Computed values

CaP4 (P21/c) / r2SCAN / nearest-neighbour spacing d(P–P): 2.17 angstrom / nearest-neighbour bond length d(Ca–P): 2.87 angstrom
demicheleite-(Br) (BiSBr) / r2SCAN+rVV10 / nearest-neighbour bond length d(Bi–S): 2.61 angstrom / nearest-neighbour bond length d(Bi–Br): 3.03 angstrom
Gd$_2$Ti$_2$O$_5$Te$_2$ (I4/mmm, No. 139) / r2SCAN+rVV10 / nearest-neighbour bond length d(Ti–O): 1.79 angstrom / nearest-neighbour bond length d(Gd–O): 2.42 angstrom / nearest-neighbour bond length d(Gd–Te): 3.11 angstrom
Cu$_3$CdFe$_4$O$_{12}$ (Im-3, No. 204) / r2SCAN+U / nearest-neighbour bond length d(Cu–O): 1.85 angstrom / nearest-neighbour bond length d(Fe–O): 1.99 angstrom / nearest-neighbour bond length d(Cd–O): 2.62 angstrom
AlNbO$_4$ (Pbcn, No. 60) / r2SCAN / nearest-neighbour bond length d(Al–O): 1.88 angstrom / nearest-neighbour bond length d(Nb–O): 1.91 angstrom
C$_8$H$_{14}$S$_4$ (P-1, No. 2) / r2SCAN+rVV10 / nearest-neighbour bond length d(C–H): 1.09 angstrom / nearest-neighbour spacing d(C–C): 1.51 angstrom / nearest-neighbour bond length d(C–S): 1.81 angstrom
C$_{22}$H$_{24}$Cl$_2$Cu$_2$F$_2$N$_4$O$_{12}$ (P-1, No. 2) / r2SCAN+rVV10 / nearest-neighbour bond length d(H–O): 0.98 angstrom / nearest-neighbour bond length d(H–C): 1.09 angstrom / nearest-neighbour bond length d(N–C): 1.28 angstrom / nearest-neighbour bond length d(C–O): 1.31 angstrom / nearest-neighbour bond length d(C–F): 1.36 angstrom / nearest-neighbour spacing d(C–C): 1.38 angstrom
LiTlCl4 (P-42c) / r2SCAN+rVV10 / nearest-neighbour bond length d(Li–Cl): 2.34 angstrom / nearest-neighbour bond length d(Tl–Cl): 2.46 angstrom
Mn$_3$(PO$_4$)$_2$ (P2$_1$/c, No. 14) / r2SCAN+U / nearest-neighbour bond length d(P–O): 1.54 angstrom / nearest-neighbour bond length d(Mn–O): 2.06 angstrom
δ-YH$_2$ (Fm-3m, No. 225) / r2SCAN / nearest-neighbour bond length d(Y–H): 2.25 angstrom
SrAg$_4$Bi (F-43m, No. 216) / r2SCAN / nearest-neighbour spacing d(Ag–Ag): 2.86 angstrom / nearest-neighbour bond length d(Ag–Bi): 3.37 angstrom / nearest-neighbour bond length d(Sr–Ag): 3.37 angstrom
KCaNb$_2$O$_6$F (Imma, No. 74) / r2SCAN / nearest-neighbour bond length d(Nb–O): 1.98 angstrom / nearest-neighbour bond length d(Ca–F): 2.15 angstrom / nearest-neighbour bond length d(K–F): 2.45 angstrom
Li2SrAu2Sb2 (R-3m) / r2SCAN / nearest-neighbour bond length d(Au–Sb): 2.71 angstrom / nearest-neighbour bond length d(Li–Sb): 2.88 angstrom / nearest-neighbour bond length d(Sr–Sb): 3.46 angstrom
CaNi$_4$Si$_6$ (I-42m, No. 121) / r2SCAN / nearest-neighbour bond length d(Ni–Si): 2.19 angstrom / nearest-neighbour bond length d(Ca–Si): 2.98 angstrom
Y$_3$Au$_2$Si$_3$ (Cmcm, No. 63) / r2SCAN / nearest-neighbour spacing d(Si–Si): 2.42 angstrom / nearest-neighbour bond length d(Au–Si): 2.54 angstrom / nearest-neighbour bond length d(Y–Si): 2.98 angstrom
FrInBi$_2$ (C2/c, No. 15) / r2SCAN+rVV10 / nearest-neighbour bond length d(In–Bi): 2.98 angstrom / nearest-neighbour bond length d(Fr–In): 4.00 angstrom
Y4CoSb (P21/m) / r2SCAN / nearest-neighbour bond length d(Y–Co): 2.66 angstrom / nearest-neighbour bond length d(Y–Sb): 3.11 angstrom
C$_6$H$_{14}$ClNO$_6$ (P2$_1$, No. 4) / r2SCAN+rVV10 / nearest-neighbour bond length d(H–O): 0.99 angstrom / nearest-neighbour bond length d(H–N): 1.02 angstrom / nearest-neighbour bond length d(C–H): 1.09 angstrom / nearest-neighbour bond length d(C–O): 1.21 angstrom / nearest-neighbour bond length d(O–Cl): 1.44 angstrom
ZrNi15Ge4 (P4/mmm) / r2SCAN / nearest-neighbour bond length d(Ni–Ge): 2.49 angstrom / nearest-neighbour spacing d(Ni–Ni): 2.49 angstrom / nearest-neighbour bond length d(Zr–Ni): 2.53 angstrom
ScVRu2 (P4/mmm) / r2SCAN / nearest-neighbour bond length d(V–Ru): 2.60 angstrom / nearest-neighbour bond length d(Sc–Ru): 2.76 angstrom
GaSbO4 (I41md) / r2SCAN / nearest-neighbour bond length d(Sb–O): 1.95 angstrom / nearest-neighbour bond length d(Ga–O): 1.97 angstrom
BaAgAs (I41md) / r2SCAN+rVV10 / nearest-neighbour bond length d(Ag–As): 2.63 angstrom / nearest-neighbour bond length d(Ba–As): 3.48 angstrom
K$_3$ScCr$_2$S$_6$ (C2/m, No. 12) / r2SCAN / nearest-neighbour bond length d(Cr–S): 2.47 angstrom / nearest-neighbour bond length d(Sc–S): 2.59 angstrom / nearest-neighbour bond length d(K–S): 3.06 angstrom
CaYCuTe$_2$S (Cmcm, No. 63) / r2SCAN / nearest-neighbour bond length d(Cu–S): 2.42 angstrom / nearest-neighbour bond length d(Cu–Te): 2.63 angstrom / nearest-neighbour bond length d(Y–S): 2.79 angstrom / nearest-neighbour bond length d(Ca–S): 2.94 angstrom